According to r2SCAN, YBO3 in Ama2 has a shortest B–O bond length of 1.37 Å and a shortest Y–O bond length of 2.25 Å.
According to r²SCAN+U, the actinium uranium oxide Ac2U2O7 in Fd-3m has a formation energy relative to the convex hull of 0.0 meV atom⁻¹ and a density of 9.28 g/cm^3.
At the r2SCAN level, Ag2TeSe3 in Immm shows a N(EF) of 0.26 per eV per atom.
At the LAK level, AgSbS in Pnma (remark: doubtful: it includes the strain energy of another functional's geometry) shows an E_form of -0.23 eV per atom.
According to r2SCAN, the erbium rhenium carbide Er12Re5C15 in P-62m has an ωp of 1.56 eV, a √⟨v_F²⟩ of 2.70 ×10⁵ m/s, a product of resistivity and mean free path of 58.8 ×10⁻¹⁶ Ω m², a ħω_p,min of 1.37 eV, a ħω_p (max) of 1.65 eV and a figure of merit ρλ along the optimal transport axis of 55.5 ×10⁻¹⁶ Ω m².
According to r2SCAN, lead orthosilicate in P-1 has a mean Bader effective charge QB of Pb of 1.35 e, a mean Bader effective charge QB of Si of 3.32 e and a mean Bader effective charge QB of O of -1.50 e.
At the r²SCAN+rVV10 level, BiSb2S5 in Ama2 shows a net magnetic moment μ of 0.00 μ_B/atom.
At the r²SCAN+rVV10 level, Mn2FeIr2CoAlGa in P-4m2 (superlattice with 2/2 periodicity) shows a net magnetic moment μ of 1.39 μ_B/atom.
At the r²SCAN+rVV10 level, the (100) surface plane of strontium nickel silicide SrNi2Si in Pmmn (4.0 Å slab) shows a calculated energy band gap of 0.00 eV.
At the r2SCAN level, ZrAgZn intermetallic in P-6m2 shows a bare intraband plasma frequency ħω_p of 4.56 eV, a lowest of the three principal unscreened plasma energies of 2.74 eV, a lowest volume plasmon energy Ep of 13.26 eV, a LSPR quality factor −ε′/ε″ (λ = 633 nm) of 0.49, an αs (opaque sample) of 37 % and a visible light transmittance of a 10 nm film of 19 %.
According to r2SCAN, the calcium gold silicide Ca2AuSi3 in Fmmm has a mean Bader effective charge QB of Ca of 1.43 e, a mean Bader effective charge QB of Au of -1.50 e and a mean Bader effective charge QB of Si of -0.45 e.
At the r2SCAN level, TiPdAg2 intermetallic in P4mm shows a C11 of 190 GPa, a C12 of 66.7 GPa, a C13 of 108 GPa, a C33 of 150 GPa, a C44 of 58.0 GPa and a C66 of 20.6 GPa.